{"formula": "Ba2CuO2F2", "sg": "No. 139", "xc": "r2SCAN", "net magnetic moment μ [μB per atom]": 0.00}
{"formula": "YbFe2Si2", "sg": "No. 139", "xc": "r2SCAN", "net magnetic moment μ [μB per atom]": 0.86}
{"formula": "Tl3UI2F6", "sg": "C2/m", "xc": "r2SCAN+U", "net magnetic moment μ [μB per atom]": 0.08}
{"formula": "Y3RhO", "sg": "I4/mcm", "xc": "r2SCAN", "net magnetic moment μ [μB per atom]": 0.00}
{"formula": "Mn5Fe2Co7", "sg": "No. 123", "xc": "HSE06", "remark": "doubtful: the cell isn't fully relaxed", "net magnetic moment μ [μB per atom]": 2.60}
{"formula": "Cs4IrO4", "sg": "No. 12", "xc": "PBEsol", "net magnetic moment μ [μB per atom]": 0.33}
{"formula": "skutterudite rhodium triphosphide", "xc": "r2SCAN", "net magnetic moment μ [μB per atom]": 0.00}
{"formula": "CoPdPt", "sg": "No. 164", "xc": "r2SCAN", "net magnetic moment μ [μB per atom]": 0.00}
{"formula": "CsTiSe2", "sg": "No. 15", "xc": "MGGAC", "net magnetic moment μ [μB per atom]": 0.25}
{"formula": "Sr3RhTiO7", "sg": "No. 107", "xc": "r2SCAN", "net magnetic moment μ [μB per atom]": 0.09}
{"formula": "HfVTe4", "sg": "P-3m1", "case": "1 + 1 superlattice", "xc": "SCAN+rVV10", "net magnetic moment μ [μB per atom]": 0.21}
{"formula": "Y3Zn3Ge", "sg": "Imm2", "xc": "r2SCAN", "net magnetic moment μ [μB per atom]": 0.00}
{"formula": "Cs2TlRuF6(110) surface", "sg": "No. 225", "case": "9.8 Å slab", "xc": "HSE06", "net magnetic moment μ [μB per atom]": 0.10}
{"formula": "Mn3Cu", "sg": "No. 59", "case": "uniaxially strained by -2.25% along [001], zero transverse strain", "xc": "r2SCAN", "remark": "doubtful", "net magnetic moment μ [μB per atom]": 0.70}
{"formula": "Rb3Ag2NiF9", "sg": "No. 164", "xc": "r2SCAN+U", "net magnetic moment μ [μB per atom]": 0.00}
{"formula": "Ba8Nb7O24", "sg": "No. 156", "xc": "r2SCAN", "net magnetic moment μ [μB per atom]": 0.01}
{"formula": "M'-YTaO4", "sg": "P2/c", "xc": "HSE06", "net magnetic moment μ [μB per atom]": 0.00}
{"formula": "ThMnAl", "sg": "No. 74", "xc": "r2SCAN+rVV10", "net magnetic moment μ [μB per atom]": 0.00}
{"formula": "K2Ni(C4O2S2)2·2H2O", "sg": "No. 14", "xc": "r2SCAN+rVV10", "net magnetic moment μ [μB per atom]": 0.00}
{"formula": "Ni3Pd5Ag", "sg": "No. 107", "xc": "PBEsol", "remark": "the magnetic order is undecided", "net magnetic moment μ [μB per atom]": 0.41}
{"formula": "Ba4SrFe5O15", "sg": "No. 123", "xc": "r2SCAN+U", "net magnetic moment μ [μB per atom]": 0.80}
{"formula": "Fe15GaAl4", "sg": "P4/mmm", "xc": "r2SCAN", "net magnetic moment μ [μB per atom]": 1.80}
{"formula": "Cs2PbF6", "sg": "No. 164", "xc": "r2SCAN0", "net magnetic moment μ [μB per atom]": 0.00}
{"formula": "Mg2FeAsO6", "sg": "R3", "xc": "r2SCAN+U", "net magnetic moment μ [μB per atom]": 0.00}